Computed values

Task: estimate the GGA-PBEsol result for ZnTlAlSe3Te [P1] (-1.5% biaxial strain in the (001) plane, other dimensions held) (remark: without LO-TO splitting).
Answer: top zone-centre optical mode 356 cm^-1

Task: estimate the r2SCAN meta-GGA result for strontium dihydroxide [Pnma].
Answer: root-mean-square displacement of strontium atoms along a at 298 K 0.097 Å, root-mean-square displacement of strontium atoms along b at 298 K 0.094 Å, root-mean-square displacement of strontium along the c axis at 298 K 0.094 Å, root-mean-square displacement of oxygen atoms along a at 298 K 0.112 Å, root-mean-square displacement of oxygen atoms along b at 298 K 0.120 Å and root-mean-square displacement of oxygen along the c axis at 298 K 0.107 Å

Task: estimate the r2SCAN meta-GGA result for C15 dysprosium dialuminide.
Answer: modulus of rigidity 67.2 GPa, modulus of elasticity in tension 160 GPa, Poisson's ratio 0.19, D$_{calc}$ 5.99 g/cc, bulk modulus B 87.3 GPa and universal anisotropic index 0.07
Experimentally, DyAl2 (Fd-3m) has a density of 5.965 g/cm³ (X-ray density).

Q: What does r2SCAN+rVV10 give for Bi$_{2}$RhS$_{4}$Cl [C2/m]?
A: The convex hull distance ΔE$_{hull}$ is 36 meV atom⁻¹, the cohesive energy per atom is 3.69 eV atom⁻¹, the D$_{calc}$ is 6.42 g/cc and the formation energy with SOC is -0.551 eV atom⁻¹.